Ni2AlSe2 [I4/mmm, No. 139]
functional: SevenNet-l3i5 (machine-learned potential)
unit cell volume: 170.1 Å³
number of formula units Z: 2
volume per atom: 17.01 Å³

fcc Ni
functional: EAM (force field)
unit cell volume: 43.60 Å³
number of atoms in the cell: 4
volume per atom: 10.90 Å³

ordered Cs3Au2Br0.5Cl0.5 [I4/mmm, No. 139]
functional: r2SCAN+D3(BJ)
unit cell volume: 900.0 Å³
number of atoms in the cell: 24
volume per atom: 37.50 Å³

TaBe2Si2 [I4/mmm, No. 139]
functional: r2SCAN meta-GGA
unit cell volume (Z = 2): 127.4 Å³
volume per atom: 12.74 Å³